LaSc2Te4 [Cmcm]; r2SCAN+rVV10; C11 97.5 GPa; C12 45.1 GPa; C13 36.3 GPa; C22 79.1 GPa; C23 39.8 GPa; C33 88.1 GPa
Sr2Pd4GeBi3 [P-4m2]; r²SCAN; electric field gradient Vzz at Sr -0.55 ×10²¹ V/m²; electric field gradient asymmetry η at the strontium nucleus 0.45; Sr NQCC (absolute value) 4.05 MHz; highest nuclear quadrupole resonance frequency of strontium 0.663 MHz; electric field gradient Vzz at Ge -7.73 ×10²¹ V/m²; electric field gradient asymmetry η at the germanium nucleus 0.00